First-principles data

Co2GaGe2 (space group P-3m1)
functional: r²SCAN
total magnetic moment per atom: 0.00 μB per atom

Hf4S5Se2Te (space group Cm), arsenic substitutional on sulfur (site 2 of 5), on 1 of 20 sublattice sites
functional: rVV10
density of electronic states g(E) within roughly 0.4 eV on either side of the Fermi level: 0.118 states/eV per atom

Au4GaAl (space group P4/mmm)
functional: r²SCAN
calculated E_g: 0.00 eV

CaCuAsO4 (space group Imma)
functional: r²SCAN
energy separation ΔE to the next valence band: 0.74 eV

Lu4Te3S3 (space group Pm)
functional: GGA-PBEsol
CBM effective mass: 0.39 m_0

a-TeO2, nickel substitutional on tellurium, avg. over sites
functional: HSE
remark: this method missed its lab check; a learned potential made the glass; only 3 of 6 sites gave a value
ε_vert(-3→-2) − E_VBM: 2.08 eV
unrelaxed charge transition level, energy below E_CBM, -3 → -2 in the -3 geometry: 1.86 eV

C18H18O4 (space group P-1)
functional: HSE
calculated minimum direct band gap: 4.03 eV
bandgap calculated with spin–orbit coupling (SOC): 3.90 eV

Zn5Ga4Al2 (space group C2/m)
functional: r²SCAN
Fermi-level density of states: 0.29 per eV per atom

V3Si2O8 (space group Cmce), double counting: fixed, kelvin: 600
functional: r2SCAN+DMFT at 600 K with a fixed double counting, paramagnetic
DMFT bandgap E_g in the PM phase: 0.0 eV
largest PM-state long-lived site magnetic moment along one axis calculated with DMFT: 2.59 μB
largest equal-time local moment along one axis in DMFT: 2.75 μB

TaMnNi2 (space group P4/mmm)
functional: r²SCAN
volume-normalised absorption cross-section of a small spherical particle in water over 400–700 nm: 9.0 μm²/μm³
volume-normalised absorption cross-section of a small spherical particle in water over 700–1350 nm: 3.4 μm²/μm³

CsPuGeSe4 (space group P-1)
functional: r2SCAN+rVV10
absolute difference between majority- and minority-spin VBM energies: 0.56 eV
E_CBM(opposite spin) − E_CBM: 0.76 eV

Ba6BiTe2I3 (space group C2/m)
functional: r2SCAN+rVV10
PDOS(E_F) of barium 5d orbitals per eV per atom of Ba: 0.67
PDOS(E_F) of bismuth 6s orbitals per eV per atom of Bi: 0.001
PDOS(E_F) of bismuth 6p orbitals per eV per atom of Bi: 0.063
PDOS(E_F) of tellurium 5s orbitals per eV per atom of Te: 0.001
PDOS(E_F) of tellurium 5p orbitals per eV per atom of Te: 0.033
PDOS(E_F) of iodine 5p orbitals per eV per atom of I: 0.031

Mg2Ga8Al (space group P4/mmm)
functional: r²SCAN
volume-normalised absorption cross-section of a small spherical particle in water over 400–700 nm: 4.5 μm²/μm³
volume-normalised absorption cross-section of a small spherical particle in water over 700–1350 nm: 1.4 μm²/μm³

BiMnFeAmO6 (space group P2_1)
functional: r2SCAN+U
cell volume per atom: 11.8 Å3/atom

ScZrZn2 (space group P4/mmm)
functional: r²SCAN
stiffness coefficient c11: 131 GPa
stiffness coefficient c12: 70.0 GPa
stiffness coefficient c13: 84.1 GPa
stiffness coefficient c33: 128 GPa
stiffness coefficient c44: 79.5 GPa
stiffness coefficient c66: 72.6 GPa

NiCo2Mn3(PO4)6 (space group P1)
functional: r2SCAN+U
stiffness coefficient c24: -0.5 GPa
stiffness coefficient c25: 2.5 GPa
stiffness coefficient c26: -2.7 GPa
stiffness coefficient c34: -0.4 GPa
stiffness coefficient c35: -1.9 GPa
stiffness coefficient c36: 2.4 GPa

BaPbMnS4 (space group Fdd2)
functional: r2SCAN+rVV10
total magnetic moment per atom: 0.00 μB per atom

Ti5Cu (space group Cmmm), on the lattice of V5Cu
functional: PET-MAD-S 1.6 (machine-learned potential)
lowest zone-centre optic mode frequency (negative when imaginary): 101.9 cm-1

Na2GeTeO6 (space group P-31c)
functional: r²SCAN
phononic thermal conductivity κ_ph parallel to the crystallographic a axis at 300 K from the BTE at the r2SCAN level: 10.62 W m-1 K-1
κ_lat,b (300 K, BTE, r2SCAN): 10.62 W m-1 K-1
lattice thermal conductivity along [001] at 300 K obtained by solving the BTE with r2SCAN force constants: 3.21 W m-1 K-1
κ-weighted median phonon MFP (r2SCAN, BTE, 300 K): 34.5 nm
r2SCAN-BTE orientationally averaged lattice thermal conductivity at 300 K in the isotopically pure limit: 8.24 W m-1 K-1
four-phonon scattering fraction for heat-carrying modes at 300 K from the Boltzmann transport equation with r2SCAN: 7.2 %

Tb2CoGe2 (space group C2/m)
functional: r²SCAN
remark: metallic, and in good metals electrons carry most of the heat
Pugh ratio (K/G): 1.57
speed of sound (longitudinal): 4.37 km/s
v_t: 2.57 km/s
average speed of sound: 2.84 km/s
Debye temperature: 312 K
minimum lattice thermal conductivity κ_min: 0.72 W m-1 K-1

PdNiSb (space group F-43m)
functional: r2SCAN+rVV10
formation energy from the elements: -0.22 eV per atom

UPdSn (space group P63/mmc)
functional: r²SCAN
stiffness coefficient c11: 198 GPa
stiffness coefficient c12: 92.4 GPa
stiffness coefficient c13: 69.8 GPa
stiffness coefficient c33: 151 GPa
stiffness coefficient c44: 55.7 GPa

Cu2ZnSiTe2S2 (space group C2), tellurium vacancy
functional: HSE
(2+/0) CTL above the VBM: 0.17 eV
(2+/0) CTL below the CBM: 1.61 eV

GeSi7 (space group I-42m), +3% biaxial strain in the (001) plane
functional: LDA
ΔE vs. the undeformed cell: 17.85 meV atom⁻¹
mean biaxial stress (tension positive): 4.560 GPa

PbZn5Se6 (space group P3m1)
functional: r²SCAN
directional harmonic mean hole mass ⟨1/m_h*⟩⁻¹: 0.447 m_0

Sr6In2Ga (space group Fmmm)
functional: r²SCAN
perceptual lightness L*: 82
CIELAB a* (+ red, − green): 0.00
colour coordinate b*: 18
CIE 1976 a,b chroma: 18

pyrochlore Bi2Pt2O7, oxygen interstitial, chemical potentials set by the host's decomposition products
functional: r2SCAN with HSE06 band edges
remark: further charges may be stable
ΔE_f(q = -2) with the Fermi energy at the VBM: 4.41 eV

Sc2HfTaOs4 (space group R-3m), (10-10) surface
functional: r²SCAN
work function φ: 3.76 eV

Ba4Mg(CN2)4F2(001) slab (space group P2_1/c), N-terminated, with C, BaN (out of BaN2) and BaN2 beneath, from the bulk band edges
functional: r²SCAN
E_vac − E_CBM: 0.65 eV

CaLi (space group Pm-3m)
functional: LDA
cell volume per atom: 28.8 Å3/atom

KPbFe2I8 (space group P1)
functional: r2SCAN+U+rVV10 shifted to the HSE06 gap
long-wavelength index of refraction: 2.19
optical permittivity ε_opt: 4.78
real part of the complex refractive index at 589 nm: 2.53
long-wavelength Δn: 0.070
Δn(589 nm): 0.131
threshold energy for direct absorption of 1 per micrometer: 1.86 eV

AuSn (space group Fddd)
functional: r²SCAN
hyperbolic bandwidth: 0.00 eV
average imaginary part of the interband relative permittivity (800–2500 nm): 45